Computed values

Calculations on ordered Cd0.5Mg0.5Se in Pmc21, No. 26 with DFT-HSE06 yield a unit cell volume of 221.2 Å³ and a number of atoms in the cell of 8.
Calculations on MgSr in Pm-3m, No. 221 with DFT-PBE yield a unit cell volume (2 atoms) of 73.36 Å³ and a volume per atom of 36.68 Å³.
With PET-OMat-S (machine-learned potential), we obtain for CoPtCu4 in P-3m1 a unit cell volume (Z = 1) of 75.15 Å³.
Calculations on BaO6PRh in P312, No. 149 with optPBE-vdW yield a unit cell volume of 124.0 Å³ and a number of atoms in the cell of 9.